| compound | space group | functional | remark | result |
|---|---|---|---|---|
| Cu4O3 | I41/amd | r2SCAN meta-GGA | - | linear thermal expansion coefficient α$_{a}$ at 300 K 7.8 10⁻⁶/K; α$_{b}$ (300 K) 7.8 10⁻⁶/K; coefficient of thermal expansion (CTE) in the c direction at 300 K -1.5 10⁻⁶/K |
| rhombohedral AlGa$_{3}$N$_{4}$ | R3m | DFT (PBEsol) | without LO-TO splitting | ω$_{max}$(Γ) 763 cm-1 |